KBaNpO4 in I4mm, no. 107
functional: r2SCAN meta-GGA
minimum neptunium–oxygen bond distance d_min: 2.00 Å
minimum barium–oxygen bond distance d_min: 2.60 Å
minimum potassium–oxygen bond distance d_min: 2.66 Å

NaCu3Te2 in R-3m, no. 166
functional: r2SCAN meta-GGA
3d orbital population per Cu atom (occupied states): 9.8
Cu 3d-band center vs. VBM (occupied states): -2.80 eV
5s orbital population per Te atom (occupied states): 1.8
Te 5s-band center vs. VBM (occupied states): -11.83 eV
5p orbital population per Te atom (occupied states): 4.9
Te 5p-band center vs. VBM (occupied states): -3.38 eV

Sc2RhCuGa4 in Amm2, no. 38
functional: r2SCAN meta-GGA
electron–phonon mass-enhancement parameter λ: 0.35
partial λ of the lowest three phonon branches relative to λ_tot: 28 %
superconducting transition temperature: 0.00 K
T_c (anisotropic): 0.00 K
electronic heat capacity coefficient renormalised by electron-phonon coupling: 9.7 mJ/(K² mol of formula units)
Fermi-level density of states g(E_F) summed over spin: 0.38 per eV per atom

BaIrZnIn in R3m, no. 160, neutral interstitial Ba, supercell size: 32 atoms, reference: pure elements
functional: vdW-DF3-opt2
remark: doubtful: it includes the strain energy of another functional's geometry
ΔE_f: 1.05 eV

C26H10N4 in P-1, no. 2
functional: DFT-LDA
calculated VBM–CBM gap: 0.46 eV

Ir6Al2B in Fm-3m, no. 225
functional: r2SCAN meta-GGA
net magnetic moment μ: 0.00 μB/atom

YMg2Ti3S8 in R-3m, no. 166
functional: r2SCAN meta-GGA
mean Y Bader volume: 14.0 Å^3
mean Mg Bader volume: 6.6 Å^3
mean Ti Bader volume: 10.0 Å^3
mean S Bader volume: 29.7 Å^3

CdI2-type GeI2 in P-3m1, no. 164
functional: r²SCAN+rVV10
electric field gradient V_zz at Ge: 0.43 ×10²¹ V/m²
germanium electric field gradient (EFG) asymmetry parameter: 0.00
size of the Ge NMR quadrupolar coupling C_Q: 2.03 MHz
highest ν_NQR(Ge): 0.339 MHz
electric field gradient V_zz at I: 1.05 ×10²¹ V/m²
iodine electric field gradient (EFG) asymmetry parameter: 0.00

ternary skutterudite Rh2Ge3Se3
functional: r2SCAN meta-GGA
bulk modulus B_0: 110 GPa

PtSiSb in Pbca, no. 61, Si vacancy
functional: r²SCAN with HSE06 band edges
number of unpaired spins in charge state 0: 0.00
number of unpaired spins in charge state -1: 1

Si2BP in I-42d, no. 122, 300 K
functional: r2SCAN meta-GGA
frequency ω at which the normalized cumulative κ_L reaches 50%: 128 1/cm
frequency ω at which the normalized cumulative κ_L reaches 90%: 254 1/cm

YTaO4 in P2_1, no. 4
functional: DFT (PBEsol)
isotropic aggregate V_S: 3.338 km/s
elastic Debye temperature θ_D: 487.3 K

Pt2Ag3 in R-3m
functional: r2SCAN meta-GGA
density: 14.65 g/cm^3
formation energy with respect to competing phases: 1 meV atom⁻¹
cohesive energy per atom: 4.06 eV atom⁻¹
electronic DOS g(E_F): 0.37 per eV per atom

tetragonal scheelite BiVO4 in I4_1/a, no. 88, N replacing O
functional: HSE06 hybrid DFT
transition level ε(3+/2+) measured from the VBM: 1.52 eV
transition level ε(3+/2+) measured down from the CBM: 1.77 eV

HoRuSi2 in P2_1/m, no. 11, (100)-oriented surface
functional: r2SCAN meta-GGA
specific surface energy: 1.54 J/m^2

Gd3NbO7 in C2221
functional: DFT (PBEsol)
longitudinal e_max: 0.25 C/m²
piezoelectric coefficient d_33 maximized over crystal orientation: 1.8 pC/N
max. piezo charge constant d (shear mode): 8.6 pC/N
magnitude of the piezoelectric charge constant under hydrostatic pressure: 0.0 pC/N
largest longitudinal piezoelectric voltage constant: 6.6 mV m/N
highest electromechanical coupling constant K² (thickness mode): 0.1 %